Calculated properties

r2SCAN+rVV10 predicts that VOF₃ (P2₁/c, no. 14) has a dNN(V–O) of 1.61 Å and a dNN(V–F) of 1.71 Å.
r2SCAN+rVV10 with HSE06 band edges predicts that orthorhombic SiS₂(010) with a cubic SrZrO₃(110) overlayer has a valence band step from the substrate to the film of 0.19 eV and a conduction band step from the substrate to the film of 1.16 eV.
r²SCAN gives the (010) surface of MnFe4Ga (P-1) a surface formation energy of 1.98 J/m2.
WC gives Co₄Rh (I4/m, no. 87) (+2% biaxial strain in the (001) plane) a magnetic moment per atom of 1.54 μB per atom.